Computed values

FeAl in P4/mmm by r2SCAN meta-GGA => volume of the conventional unit cell 25.26 Å³, number of formula units Z 1
YIr(CN)<sub>4</sub> in I4/m, no. 87 by r2SCAN+rVV10 => unit cell volume 321.2 Å³, number of formula units Z 2
Ta<sub>5</sub>NbAs<sub>2</sub>P<sub>4</sub> in P1, no. 1 by DFT (PBEsol) => cell volume V (12 atoms) 191.8 Å³, volume per atom 15.98 Å³
FrRb<sub>2</sub>Ag<sub>3</sub>P<sub>2</sub> in R-3m, no. 166 by B1WC => conventional cell volume (hexagonal axes) 689.9 Å³, number of atoms in the cell 24
alpha-VIr by r2SCAN meta-GGA => conventional cell volume (Z = 4) 108.6 Å³
CuPt-ordered InSb<sub>0.5</sub>As<sub>0.5</sub> by r2SCAN+rVV10 => cell volume (hexagonal axes, 12 atoms) 376.8 Å³, volume per atom 31.40 Å³
TaHfMoRh in P4mm, no. 99 by SCAN => cell volume V (4 atoms) 66.16 Å³
TiNb<sub>2</sub>Mn in I4/mmm, no. 139 by r2SCAN meta-GGA => unit cell volume (16 atoms) 251.8 Å³
indium digermanate in Fd-3m, no. 227 by CHGNet 0.3.0 (machine-learned potential) => cell volume V 968.0 Å³, number of atoms in the cell 88
Cr<sub>3</sub>Mo<sub>3</sub>Ge<sub>2</sub> in R32, no. 155 by r2SCAN meta-GGA => cell volume V (hexagonal axes, 24 atoms) 323.6 Å³
EuBrCl in Pnma, no. 62 by r2SCAN meta-GGA => cell volume (Z = 4) 322.6 Å³
BaAg<sub>5</sub> in F-43m, no. 216 by BLYP => cell volume (24 atoms) 591.7 Å³
lanthanum copper oxysulfide in P4/nmm, no. 129 by HSEsol => volume of the unit cell 131.3 Å³, number of atoms in the cell 8, volume per atom 16.41 Å³
Sr2CrRuO6 in Fm-3m by r2SCAN meta-GGA => cell volume V 468.8 Å³, number of atoms in the cell 40
PbVO<sub>3</sub>Cl in Pnma, no. 62 by optB88-vdW => unit cell volume 385.7 Å³, number of atoms in the cell 24
Sc<sub>2</sub>HfP<sub>2</sub> in Immm, no. 71 by r2SCAN meta-GGA => conventional cell volume (10 atoms) 206.1 Å³